DFT results

AuFrH3 (I4/mmm)
functional: r2SCAN
distance to the next valence band: 0.40 eV

LiK2PSe4 (Fddd)
functional: r²SCAN+rVV10
electron effective mass: 1.40 m_e

C17H19ClN2O3 (C2)
functional: r²SCAN+rVV10
electron mass (along c): 4.4 m_e
electron mass (normal to the bc plane): 33 m_e

ordered Cs0.5Li2.5Bi (P3m1)
functional: optB88-vdW
lowest optical phonon at the zone centre (negative if imaginary): 19.10 cm⁻¹

GeSi2N4 (P2_1/m), temperature: 300, mass of: Ge, mass: 28.1
functional: Boltzmann equation in the hybrid HSE06, with Ge's mass set to 28.1
share of the lattice thermal conductivity that is tunnelling between modes at 300 K by the Boltzmann equation in HSE06, with one element's mass changed: 0.00 %
share of the heat-carrying phonons' scattering that is by four-phonon collisions at 300 K by the Boltzmann equation in HSE06, with one element's mass changed: 3.0 %
free path beyond which half of the heat is carried at 300 K by the Boltzmann equation in HSE06, with one element's mass changed: 221.7 nm
lattice thermal conductivity along a at 300 K by the Boltzmann equation in HSE06, with one element's mass changed: 91.05 W/(m K)
lattice thermal conductivity along b at 300 K by the Boltzmann equation in HSE06, with one element's mass changed: 219.91 W/(m K)
lattice thermal conductivity along c at 300 K by the Boltzmann equation in HSE06, with one element's mass changed: 88.20 W/(m K)

NASICON-type Zr2Na4Ge3O12
functional: HSE06
electronic permittivity: 2.98
refractive index: 1.73
birefringence: 0.045
reflectance below the gap: 0.071
electronic polarisability: 27.6 Å³ per formula unit

RbNaO6 (C2/m)
functional: r2SCAN
density: 2.827 g/cm³
mean distance to the nearest neighbour: 1.625 Å
lattice constant a: 6.811 Å
lattice constant b: 5.423 Å
lattice constant c: 6.527 Å
β of the conventional cell: 94.93 °

ErBa2Cl7 (P2_1/c)
functional: r²SCAN+rVV10
elastic constant (C46): 1.7 GPa

FeRuRh6 (P4/mmm)
functional: r2SCAN
states at the Fermi level per eV per atom of its element (Fe 3d): 0.48
states at the Fermi level per eV per atom of its element (Ru 4d): 1.24
states at the Fermi level per eV per atom of its element (Rh 4d): 0.74

Pd3Cd on amorphous HfO2
functional: r2SCAN
remark: a learned potential made the glass; this method failed a lab check: effective work function on HfO₂
effective work function: 4.629 eV

V2NiSi2 (C2/m)
functional: r2SCAN
states at the Fermi level: 0.28 per eV per atom

Cu4Ni2Y3 (C2/m)
functional: r2SCAN
resistivity times mean free path along worst axis: 16.4 ×10⁻¹⁶ Ω m²

Pt4SrP6 (C2/c)
functional: r2SCAN
volume: 17.4 Å³/atom

Cu3Sr2O4Cl2 (I4/mmm), calculated at 300 K
functional: r2SCAN
median free path (heat carriers): 15 nm
median speed (heat carriers): 2.8 km/s
median lifetime (heat carriers): 5.9 ps

KClO4 (potassium chlorate(VII)) (Pnma)
functional: B3LYP
lattice constant a: 8.990 Å
lattice constant b: 5.850 Å
lattice constant c: 7.410 Å
measured: a = 8.82 Å (oP24, on the paper's own axes)

Ti6K5Te12 (C2/m), double counting: fixed, bands: pbesol, kelvin: 600
functional: PBEsol+DMFT at 600 K with a fixed double counting, paramagnetic
paramagnet's gap by DMFT: 0.0 eV
mass enhancement by DMFT: 1.67
electronic heat capacity coefficient γ by DMFT, per formula unit: 119.5 mJ/(mol K²)
paramagnet's largest lasting local moment along one axis by DMFT: 0.61 μB
largest instantaneous local moment along one axis by DMFT: 1.64 μB